Calculated properties

Within BEEF-vdW, BaBi2 [Fd-3m] is found to have a density of states within about 0.2 eV of the Fermi level of 0.638 states/eV per atom.
Li2ThP2 [P-3m1] (at 300 K) was studied in r2SCAN, where its lattice thermal conductivity (a) equals 8.6 W/(m K), its lattice thermal conductivity (b) equals 8.6 W/(m K) and its lattice thermal conductivity (c) equals 5.3 W/(m K).
Within r2SCAN, Ca3Mg3In2 [P-62m] is found to have a mean Bader basin volume (Ca) of 16.8 Å³, a mean Bader basin volume (Mg) of 25.8 Å³ and a mean Bader basin volume (In) of 54.3 Å³.
barium orthoborate [R-3c] was studied in HSE06, where its theoretical least direct gap equals 6.08 eV and its theoretical band gap with spin-orbit coupling equals 6.02 eV.
Within r2SCAN with HSE06 band edges, the Nb6C5/AlGaSb2(001) interface (remark: this method failed its lab check) is found to have an electron barrier of 0.48 eV and a hole barrier of 0.37 eV.
Within r2SCAN and HSE06, Ca2AgCuF8 [P-1] is found to have a strongest infrared line of 250 cm-1, a strongest infrared line's intensity of 562 km/mol, a total infrared intensity of 2899 km/mol and a highest polar longitudinal frequency of 550 cm-1.
Within r2SCAN+U, Cd4CrPaO8 [R3m] is found to have a mean electron effective mass of 0.45 electron masses.
Within r2SCAN, ZrTaMn2 [P4/mmm] is found to have a bulk modulus of 190 GPa.
Within r2SCAN with HSE06 band edges, interstitial S in Zn3P2S8 [P-4n2] (in the growth that favours it most) (remark: further charges may be stable) is found to have a formation energy with Fermi level in mid gap of 1.23 eV.
Cs4SrF6 [R-3c] was studied in HSE06, where its theoretical least direct gap equals 7.56 eV and its theoretical band gap with spin-orbit coupling equals 7.55 eV.
Within r2SCAN+rVV10, europium polonide [Fm-3m] is found to have a bulk modulus of 34 GPa.
RbIn2Sn2Br7 [Imm2] was studied in r2SCAN+rVV10, where its formation energy equals -0.95 eV per atom.
Bi2Ge3Se6 [R3m] (at 300 K) was studied in r2SCAN+rVV10 (remark: metallic, and in good metals electrons carry most of the heat; the lattice part leaves out scattering by electrons, so may be too high), where its lattice thermal conductivity equals 1.6 W/(m K), its isotopically pure lattice thermal conductivity equals 1.6 W/(m K), its lattice thermal conductivity in 100 nm grains equals 1.4 W/(m K), its lattice thermal diffusivity equals 0.99 mm²/s, its isochoric heat capacity equals 1.57 MJ/(m³ K) and its heat capacity weighted anharmonic linewidth percent of frequency equals 2.8.
A (131)-oriented surface of Na2PdO3 [C2/m] (O-terminated, with Na2PdO beneath) was studied in r2SCAN, where its surface energy equals 1.04 J/m².
Within r2SCAN, dilute O_B in nickel monoboride [Cmcm] (remark: with a chemical potential of 0.0 eV for the replaced atom) is found to have a heat of solution from its element of 0.46 eV.
Within r2SCAN, MgVRu2 [P4/mmm] is found to have a permittivity at 633 nm (ε1) of 5.4 and a permittivity at 633 nm (ε2) of 34.
CsCuHgCl4 [P2_1/m] was studied in r2SCAN+rVV10, where its field gradient's asymmetry (Cs) equals 1, its quadrupole coupling size (Cs) equals 0.190 MHz, its highest NQR line (Cs) equals 0.036 MHz, its field gradient Vzz (Cu) equals 8.53 ×10²¹ V/m² and its field gradient's asymmetry (Cu) equals 0.47.
LiBSiS4 [I-4] was studied in SevenNet-l3i5 (machine-learned potential), where its shear modulus (Hill average) equals 24.84 GPa, its Young's modulus (Hill average) equals 62.38 GPa, its elastic constant C11 equals 70.44 GPa, its elastic constant C12 equals 17.07 GPa, its elastic constant C13 equals 36.18 GPa and its elastic constant C33 equals 66.62 GPa.
C20H28CuN10O8 [P-1] was studied in r2SCAN+rVV10, where its site moments (Cu) equals 0.67 μB.
Within r2SCAN+rVV10, ZrNb2Te6 [C2/m] is found to have a volume of 28.1 Å³ per atom.
Within r2SCAN+D3(BJ), SrBi2O4 [C2/m] (at 2 GPa) is found to have a mean electron effective mass of 0.45 electron masses.
Within HSE06 + spin-orbit coupling, tetragonal thallium monosulfide [I4/mcm] is found to have a undoped conductivity over relaxation time (a, 600 K) of 0.00025 ×10¹⁸ per Ω m s, a undoped conductivity over relaxation time (a, 900 K) of 0.013 ×10¹⁸ per Ω m s, a undoped conductivity over relaxation time (c, 600 K) of 0.00024 ×10¹⁸ per Ω m s and a undoped conductivity over relaxation time (c, 900 K) of 0.012 ×10¹⁸ per Ω m s.
Within r2SCAN, V4Mn3Co [Pmmm] is found to have a nearest neighbours (V–Co) of 2.51 Å and a nearest neighbours (V–Mn) of 2.52 Å.
Tl2Ag2GeTe4 [Fmm2] was studied in r2SCAN+rVV10, harmonic, where its lowest phonon among the waves that double the cell (negative if imaginary) by r2SCAN equals 4 cm⁻¹, its highest phonon at Γ without the LO shift by r2SCAN equals 220 cm⁻¹, its lowest optical phonon at Γ (negative if imaginary) by r2SCAN equals 15 cm⁻¹, its mean phonon frequency by r2SCAN equals 85 cm⁻¹, its zero-point energy by r2SCAN equals 15.7 meV per atom and its ratio of the lowest phonon gap's upper edge to its lower (1 if there is no gap) by r2SCAN equals 1.3.
calcium orthotellurate [P2_1/c] was studied in QSGW with the vertex, where its band gap by QSGW with the vertex equals 7.13 eV and its least direct gap by QSGW with the vertex equals 7.44 eV.
A (01-15)-oriented surface of Po2Te3 [R-3m] was studied in r2SCAN+rVV10, where its surface energy equals 0.29 J/m².
MgTlO6I [P312] was studied in HSE06, where its lowest optical phonon at the zone centre (negative if imaginary) equals 106.0 cm⁻¹.
AuIn3O6 [P-1] was studied in HSE06, where its theoretical band gap equals 2.58 eV.
Within HSE06, BaRh2Si9 [C2/c] is found to have a formation energy of -0.46 eV per atom.
Cd4SSe3 [P-4m2] was studied in PBEsol, where its volume equals 27.3 Å³ per atom.
K2MgUS4 [P2/m] was studied in r2SCAN+rVV10, where its energy above hull equals 28 meV/atom, its cohesive energy equals 4.45 eV/atom, its density equals 3.96 g/cm³ and its formation energy with spin-orbit coupling equals -1.708 eV/atom.
the MnIr(110)/c-BN(110) interface was studied in r2SCAN+rVV10 (remark: this method failed a lab check: work of separation), where its work of separation equals 2.24 J/m².